Calculated properties

| Compound | Symmetry | Case | Functional | Remark | Result |
|---|---|---|---|---|---|
| VMnPd₃ | C2/c | - | r²SCAN | - | highest spin moment in any atom-centred sphere 3.99 Bohr magnetons |
| V₃WCr₄ | P4/mmm | - | r²SCAN | - | ħω_p 5.06 eV; r.m.s. Fermi speed 4.07 ×10⁵ m/s; resistivity–mean free path product (ρλ) 8.89 ×10⁻¹⁶ Ω m²; ω_p,min 3.85 eV; plasma frequency along the direction where it is highest 5.57 eV; resistivity × MFP along the best axis 7.10 ×10⁻¹⁶ Ω m² |
| ScPt₂ZnGa₂ | P3̄m1 | - | r²SCAN | - | occupation n_4s per Ga atom 1.3; DOS-weighted average of E − E_F over occupied Ga 4s states -7.27 eV; occupation n_4p per Ga atom 2.5; DOS-weighted average of E − E_F over occupied Ga 4p states -3.91 eV |
| Ba₂Zr₇O₁₆ | R3̄ | Cl_O, site 18f at 0.01 0.27 0.96 | r²SCAN with HSE06 band edges | further charges may be stable | FWHM at 300 K of the luminescence from hole capture by a centre of charge 0 0.63 eV |
| PtSiSb | P2₁/c | - | r²SCAN | - | rms displacement of Sb along the a axis at 298 K 0.066 Å; rms vibrational amplitude of Sb in the b direction at 298 K 0.063 Å; √⟨u_c²⟩ of Sb at 298 K 0.067 Å |
| ZnRuO4 | Cmmm | - | r²SCAN | - | bulk elastic modulus 180 GPa |
| orthorhombic Ag₃Sn(001) grown on orthorhombic SrCaGe(101) | - | - | r²SCAN+rVV10 | this method failed a lab check: work of separation | work per unit area to separate the interface into two free surfaces 1.44 J/m^2 |
| Li2PbNpBr8 | P-1 | - | r²SCAN+rVV10 | - | heat of formation -1.49 eV/atom |